Calculated properties

Within r²SCAN, Li7NpO6 (R3) is found to have a volume of 10.1 Å³/atom. Ta5V (Cmmm) was studied in r²SCAN, where its sizes of spin moments (with spin-orbit coupling, V) equals 1.53 μB. Within r²SCAN, Na3Ca2NbO6 (Fddd) is found to have a nearest neighbours (Nb–O) of 2.01 Å, a nearest neighbours (Ca–O) of 2.31 Å and a nearest neighbours (Na–O) of 2.36 Å. Y2NiRh3Ge4 (P-4m2, No. 115) was studied in r²SCAN, where its mean Bader charge (Y) equals 1.79 e, its mean Bader charge (Ni) equals -0.23 e, its mean Bader charge (Rh) equals -1.04 e and its mean Bader charge (Ge) equals -0.06 e. ZnIn2Se3S (P1, No. 1) was studied in r2SCAN+rVV10 and r2SCAN, where its electron Frohlich coupling equals 0.462, its electron polaron binding equals 13 meV, its electron polaron mass equals 0.17 m_e, its hole Frohlich coupling equals 0.951, its hole polaron binding equals 27 meV and its mean longitudinal polar phonon equals 28 meV. Within r²SCAN, Ba3SrMg4F16 (Cm, No. 8) is found to have a mean phonon frequency (Ba) of 103 cm-1, a mean phonon frequency (Sr) of 122 cm-1, a mean phonon frequency (Mg) of 353 cm-1 and a mean phonon frequency (F) of 269 cm-1. Within r2SCAN with HSE06 band edges, the La_Hg defect in MgHgZn2S4 (I-42m, No. 121) (under the most favorable growth conditions for the defect) (remark: further charges may be stable) is found to have a formation energy with Fermi level at valence band top (charge +1) of 0.25 eV and a formation energy with Fermi level at valence band top (charge -1) of 5.44 eV. Within r²SCAN, Y5Mg2Fe2 (Cmce) is found to have an electrons per atom (filled shells, Y 4d) of 2.2, a band centre from the Fermi level (filled shells, Y 4d) of -1.31 eV, an electrons per atom (filled shells, Fe 3d) of 6.8 and a band centre from the Fermi level (filled shells, Fe 3d) of -2.23 eV.